Simulation summary

r2SCAN+rVV10 run on CsAgTeS3 (P2_1/c), at 300 K finished: size of cubic forces relative to harmonic forces in per cent for classical thermal motion = 23, percent 4-phonon contribution to τ⁻¹ of heat-carrying phonons = 13, percentage contribution of tunneling to thermal conductivity = 20
r2SCAN run on YVSn (P4/nmm) finished: imaginary dielectric function ε_2 (interband only) at 0.5 eV = 11, imaginary dielectric function ε_2 (interband only) at 0.75 eV = 27, imaginary dielectric function ε_2 (interband only) at 1 eV = 21, imaginary dielectric function ε_2 (interband only) at 1.25 eV = 20, imaginary dielectric function ε_2 (interband only) at 1.5 eV = 19, imaginary dielectric function ε_2 (interband only) at 2 eV = 13
r2SCAN+U run on Li8Mn3Ge4O15 (Cm) finished: stabilization energy of the most stable spin configuration found, collinear or not, relative to the trial's own configuration = 17.6 meV per magnetic atom, noncollinear stabilization energy with the crystal structure held fixed = 15.4 meV per magnetic atom, angle between the nearest non-collinear spins = 122 °, energy lowering from the most stable collinear to a non-collinear spin structure = 17.6 meV per magnetic atom, noncoplanar energy gain ΔE vs. the lowest collinear or coplanar spin arrangement = 0.0 meV per magnetic atom, E_FM − E_min (minimum over collinear and non-collinear orders) = 178 meV per magnetic atom
r2SCAN run on U2Ga3Al (P-6m2) finished: magnetic moment = 0.00 μB/atom
r2SCAN run on Au3BiSb (P-1) finished: NN Au–Sb separation = 2.82 Å, shortest Au–Au distance = 2.84 Å, NN Au–Bi separation = 2.87 Å
r2SCAN+rVV10 run on Sc2InTe4 (Cmcm) finished: 3d orbital population per Sc atom (occupied states) = 1.7, centre of gravity of the occupied Sc 3d states with respect to the Fermi energy = -2.52 eV, 5s orbital population per In atom (occupied states) = 1.5, centre of gravity of the occupied In 5s states with respect to the Fermi energy = -4.24 eV, 5p orbital population per In atom (occupied states) = 1.4, 5s orbital population per Te atom (occupied states) = 1.7
r2SCAN run on La4MgIn3 (I4/mmm) finished: ⟨q_Bader⟩(La) = 1.11 e, ⟨q_Bader⟩(Mg) = -0.19 e, ⟨q_Bader⟩(In) = -1.41 e
optB88-vdW run on (10-10) La6AlSb2 surface (P-62m), 14.7 Å film finished: average DOS within approximately ±0.2 eV of the Fermi level = 1.506 states/eV per atom
r2SCAN run on Zr2Pd (I4/mcm) finished: imaginary dielectric function ε_2 (interband only) at 3 eV = 12, imaginary dielectric function ε_2 (interband only) at 5 eV = 8.6
HSE06 run on ScZrP2 (P4/mmm) finished: average DOS within approximately ±0.2 eV of the Fermi level = 0.259 states/eV per atom, mean carrier speed at the Fermi energy = 9.112 10⁵ m/s
r2SCAN+SOC run on Mg3Zr2Ru (P4/mmm) finished: E_f = -0.17 eV/atom
r2SCAN run on K2B2S7 (C2/c), at 600 K finished: median mean free path (MFP) of heat-conducting phonons = 6.3 nm, median velocity of the phonons responsible for heat conduction = 2.2 km/s, median heat-carrier lifetime = 2.7 ps
r2SCAN run on Ti3AlC2 (P63/mmc), neutral Al vacancy, Al-rich finished: unrelaxed formation energy E_f = 3.01 eV, Δμ_tot = 0.0 μB
r2SCAN run on La2MoCrC3 (Cm) finished: incompressibility = 116 GPa
r2SCAN run on KLiMgO2 (C2/m) finished: effective mass of electrons = 0.47 m0
r2SCAN run on ordered Sn0.375Si0.125Ge0.5 (Cm), +3% uniaxial strain along [001], other dimensions held (remark: without LO-TO splitting) finished: maximum zone-center phonon frequency (no LO-TO splitting) = 335 cm^-1